- Gd2Ti2O7 [Fd-3m]: r2SCAN n(O 2p) per atom summed over filled states 4.9, DOS-weighted average of E − E_VBM over occupied O 2p states -2.28 eV